First-principles data

Crystal; Symmetry; Functional; Total spin moment [μB/formula unit]
Ca2Ti2O5Cl2; I4/mmm; r2SCAN+rVV10; 0.00